HSE06 + SOC run on copper aluminum hafnium sulfide CuAlHfS₄ (#74), conduction-band electrons finished: Seebeck coefficient at 300 K and a carrier concentration of 1e+18 cm⁻³ = -355 μV K⁻¹, Seebeck coefficient at 300 K and a carrier concentration of 1e+19 cm⁻³ = -171 μV K⁻¹, Seebeck coefficient at 300 K and a carrier concentration of 1e+20 cm⁻³ = -55 μV K⁻¹
r²SCAN run on BaRu2C2 (Fddd) finished: NN Ru–C separation = 2.08 Å, NN Ba–Ru separation = 3.04 Å
r²SCAN run on La₂MgPt₂Al₃ intermetallic (#8) finished: ΔEf = -0.93 eV/atom
HSE06 run on UKOS₂ (#11) finished: largest sphere-integrated U moment magnitude = 0.80 μ_B
r²SCAN run on GaHTe (#8) finished: non-SOC r2SCAN band gap = 1.60 eV
HSE06+D3 run on BaSiAs2 (I-42d) finished: ΔEf = -0.79 eV/atom
r²SCAN run on Cu₃Ag intermetallic (#123) finished: product of resistivity and electron mean free path along the least favourable axis = 8.38 ×10⁻¹⁶ Ω m²
r²SCAN run on Nb₆MoZn intermetallic (#139) finished: unscreened Drude plasma energy = 4.83 eV, minimum unscreened ħω_p over polarizations = 4.28 eV, energy of the lowest plasmon mode = 11.73 eV, plasmonic FOM (−Re ε/Im ε) at 633 nm = 0.49, total solar absorptance of an opaque surface = 32 %, visible light transmission (VLT) through a 10 nm film = 17 %